First-principles data

Calculations on LiBaTlSb2 [I-4m2] with DFT-PBEsol yield a formation enthalpy of -0.6 eV/atom.
With DFT-HSE06, we obtain for Ba2SnS3 [C2/c] (remark: doubtful: it includes the strain energy of another functional's geometry) a formation enthalpy of -1.7 eV/atom.